Computed values

| Crystal | Space group | Theory | Result |
|---|---|---|---|
| tetragonal Co4CrMn3 | I4/mmm, no. 139 | r2SCAN | ρλ along the worst axis 32.1 ×10⁻¹⁶ Ω m²; charge-current spin polarization Pj 49 % |
| tetragonal AgRuY2 | P4/mmm, no. 123 | r2SCAN | ρλ along the worst axis 13.1 ×10⁻¹⁶ Ω m² |
| monoclinic Co3Ir3Ni2 | C2/m, no. 12 | r2SCAN | ρλ along the worst axis 10.6 ×10⁻¹⁶ Ω m²; charge-current spin polarization Pj 13 % |
| monoclinic Au6Hf2Pt | C2/m, no. 12 | r2SCAN | ρλ along the worst axis 31.0 ×10⁻¹⁶ Ω m² |